DFT-r2SCAN gives Ca2RuO4 [Cmce] a ΔE_hull of 29 meV/atom, an atomization energy per atom of 5.49 eV per atom, a total DOS at the Fermi energy of 0.18 per eV per atom, a bare electronic specific heat coefficient γ of 2.94 mJ/(mol K²) and a density of 4.68 g/cc. DFT-r2SCAN predicts that Cr2Rh3Pt4 [C2/m] has a ΔE_hull of 47 meV/atom, an atomization energy per atom of 5.34 eV per atom, a total DOS at the Fermi energy of 1.11 per eV per atom, a bare electronic specific heat coefficient γ of 23.49 mJ/(mol K²), a density of 15.35 g/cc and a DFT+SOC formation energy of -0.225 eV per atom. DFT-r2SCAN gives PdCu6Ge [P-6m2] a ΔE_hull of 59 meV/atom, an atomization energy per atom of 3.96 eV per atom, a total DOS at the Fermi energy of 0.31 per eV per atom, a bare electronic specific heat coefficient γ of 5.76 mJ/(mol K²) and a density of 9.41 g/cc. DFT-r2SCAN predicts that Y5NiIr4 [P4/mmm] has a ΔE_hull of 45 meV/atom, an atomization energy per atom of 6.13 eV per atom, a total DOS at the Fermi energy of 0.44 per eV per atom, a bare electronic specific heat coefficient γ of 10.4 mJ/(mol K²), a density of 10.68 g/cc and a DFT+SOC formation energy of -0.739 eV per atom. DFT-r2SCAN predicts that CuGeAsSe [R3m] has a ΔE_hull of 0.0 meV/atom, an atomization energy per atom of 3.48 eV per atom, a total DOS at the Fermi energy of 0.12 per eV per atom, a bare electronic specific heat coefficient γ of 1.12 mJ/(mol K²) and a density of 5.54 g/cc. DFT-r2SCAN predicts that CaLa2Sn2 [P4/mbm] has a ΔE_hull of 1 meV/atom, an atomization energy per atom of 4.17 eV per atom, a total DOS at the Fermi energy of 0.41 per eV per atom, a bare electronic specific heat coefficient γ of 4.80 mJ/(mol K²), a density of 5.63 g/cc and a DFT+SOC formation energy of -0.883 eV per atom. DFT-r2SCAN gives Pd6CuAg [P4/mmm] a ΔE_hull of 7 meV/atom, an atomization energy per atom of 3.96 eV per atom, a total DOS at the Fermi energy of 1.09 per eV per atom, a bare electronic specific heat coefficient γ of 20.56 mJ/(mol K²) and a density of 11.37 g/cc. r2SCAN+rVV10 gives SrCuBi2 [I4/mmm] a ΔE_hull of 91 meV/atom, an atomization energy per atom of 3.25 eV per atom, a total DOS at the Fermi energy of 0.46 per eV per atom, a bare electronic specific heat coefficient γ of 4.32 mJ/(mol K²), a density of 8.56 g/cc and a DFT+SOC formation energy of -0.467 eV per atom.